Calculated properties

At the r2SCAN meta-GGA level, Co2Ni2InSb [P-6m2] (remark: not the ground state; doubtful) shows a unit-cell volume (Z = 1) of 83.14 Å³.
At the r2SCAN+rVV10 level, boron sulfide [R-3c, #167] shows a unit cell volume (hexagonal axes, Z = 6) of 536.7 Å³ and a volume per atom of 17.89 Å³.
At the r2SCAN meta-GGA level, the Sc-Zr-Sn compound Sc6ZrSn [P4/mmm, #123] shows a unit cell volume (8 atoms) of 190.9 Å³.
At the rMS-RPBEl level, RuIn3 [P42/mnm] (remark: doubtful: the cell isn't fully relaxed) shows a cell volume V of 360.3 Å³ and a number of atoms in the cell of 16.